DFT results

orthorhombic InCr<sub>2</sub>Ti (Pmma) was studied in r2SCAN meta-GGA, where its cell volume equals 260.5 Å³ and its number of formula units Z equals 4.
orthorhombic SnCdZn<sub>5</sub>O<sub>8</sub> (Immm) was studied in r2SCAN meta-GGA, where its cell volume (30 atoms) equals 337.9 Å³.
Within SG4, tetragonal ordered Cd<sub>0.25</sub>Hg<sub>0.25</sub>Zn<sub>0.5</sub>S (P-42m) is found to have a cell volume of 175.8 Å³ and a number of atoms in the cell of 8.
rhombohedral BiCaBaBr (R-3m) was studied in PET-OMat-S (machine-learned potential), where its cell volume (hexagonal axes, 24 atoms) equals 978.1 Å³.
defect chalcopyrite zinc thiogallate was studied in PBE0, where its cell volume equals 296.8 Å³ and its number of atoms in the cell equals 14.
PdVS2 (P-6m2) was studied in r2SCAN meta-GGA, where its cell volume (4 atoms) equals 63.68 Å³.
the scandium indium fluoride ScInF6 (No. 149) was studied in r2SCAN+rVV10, where its cell volume (Z = 1) equals 128.2 Å³.
cubic IrLaSi (P2<sub>1</sub>3) was studied in r2SCAN meta-GGA, where its cell volume (12 atoms) equals 263.8 Å³ and its volume per atom equals 21.98 Å³.
Within GFN1-xTB (tight binding), monoclinic TiO (C2/m) (remark: doubtful: it relaxed to a cell whose proportions differ from the given one's by over 8%) is found to have a cell volume of 216.1 Å³ and a number of atoms in the cell of 20.
Rb3CrO3F3 (R3) was studied in DFT (PBEsol), where its cell volume (hexagonal axes) equals 529.7 Å³, its number of formula units Z equals 3 and its volume per atom equals 17.66 Å³.
Within r2SCAN+rVV10, ZrTi2S6 (P-31m) is found to have a cell volume (9 atoms) of 184.5 Å³.
tetragonal Al<sub>4</sub>PSb<sub>3</sub> (I-42m) was studied in MACE-MPA-0 (machine-learned potential), where its cell volume equals 433.7 Å³ and its number of formula units Z equals 2.
cubic Al<sub>4</sub>NbY (F-43m) was studied in MACE-MPA-0 (machine-learned potential), where its cell volume (24 atoms) equals 427.6 Å³ and its volume per atom equals 17.82 Å³.
Within HSE06+D3, monoclinic ZrHfFeS<sub>5</sub> (P2<sub>1</sub>/c) is found to have a cell volume (32 atoms) of 664.0 Å³.
Within PET-OMat-S (machine-learned potential), rhombohedral Zn<sub>2</sub>Mg<sub>2</sub>BeTe<sub>5</sub> (R3m) is found to have a cell volume (hexagonal axes, 30 atoms) of 901.6 Å³ and a volume per atom of 30.05 Å³.
cotunnite-type thoria was studied in BLYP, where its cell volume (Z = 4) equals 174.6 Å³.
rhombohedral LuCsS<sub>2</sub> (R-3m) was studied in r2SCAN meta-GGA, where its cell volume (hexagonal axes, Z = 3) equals 335.0 Å³.
orthorhombic CrVCdO<sub>4</sub> (Cmcm) was studied in PBE+U, where its cell volume (28 atoms) equals 379.1 Å³ and its volume per atom equals 13.54 Å³.
Within r2SCAN meta-GGA, YBO3 (Ama2) is found to have a cell volume of 236.4 Å³ and a number of atoms in the cell of 20.
orthorhombic V<sub>3</sub>ZrCN<sub>3</sub> (Amm2) was studied in TM, where its cell volume equals 155.0 Å³ and its number of atoms in the cell equals 16.
Within MACE-MPA-0 (machine-learned potential), tetragonal Ni<sub>6</sub>TiP (P4/mmm) is found to have a cell volume (Z = 1) of 89.67 Å³.
monoclinic In<sub>3</sub>YN<sub>4</sub> (Cm) was studied in HSE06 hybrid DFT, where its cell volume (16 atoms) equals 257.4 Å³ and its volume per atom equals 16.09 Å³.
cubic AgCu<sub>4</sub>Pa (F-43m) was studied in r2SCAN meta-GGA, where its cell volume equals 357.8 Å³ and its number of atoms in the cell equals 24.
SnPtTe4 (C2/m) was studied in r2SCAN+rVV10, where its cell volume (Z = 2) equals 348.6 Å³.